Computed values

Within HSEsol, Li3AgI4 [P-43m] is found to have a unit cell volume (Z = 1) of 257.8 Å³ and a volume per atom of 32.23 Å³.
ZrTcP [P-62m, No. 189] was studied in r2SCAN, where its conventional cell volume (Z = 3) equals 139.0 Å³ and its volume per atom equals 15.45 Å³.
Within LDA, MgH4ZnO4 [P2/m] is found to have a unit cell volume of 73.27 Å³ and a number of formula units Z of 1.
SiO2 [Pna21, No. 33] was studied in Vashishta (force field), where its volume of the unit cell (Z = 4) equals 169.2 Å³.
Within HSE06, MgZnPt3Si [R3m, No. 160] is found to have a unit cell volume (hexagonal axes, 18 atoms) of 282.4 Å³.
Within PBEsol, GaCoO3 [Pm-3m, No. 221] is found to have a conventional cell volume of 48.38 Å³ and a number of formula units Z of 1.
Within r2SCAN, Ra2PbFeO6 [I4mm, No. 107] is found to have a unit cell volume of 591.6 Å³ and a number of formula units Z of 4.
Ti3Ir2NiIn2Si [Amm2, No. 38] was studied in SevenNet-l3i5 (machine-learned potential), where its unit cell volume (18 atoms) equals 287.1 Å³.